* As3Ca2GeIr4 (P-4m2, no. 115): r2SCAN mean atomic volume 17.9 A^3/atom
* Ga2Te3 (I-42d): HSE06 calculated band gap E_g 1.23 eV [lab value: Ga2Te3 (F-43m): band gap = 1.1 eV (298 K)]